Calculated properties

compound	space group	method	result
Nb2Ta3	C2/m	PBEsol+DMFT	electronic heat capacity coefficient γ 17.610 mJ/(mol K²)
La2Ir3GaAl4	P-4m2	r2SCAN	energy above hull 105 meV/atom; cohesive energy 5.47 eV/atom; states at Fermi level 0.68 per eV per atom; unenhanced Sommerfeld coefficient 16.0 mJ/(mol K²); density 8.94 g/cm³; formation energy with spin-orbit coupling -0.815 eV/atom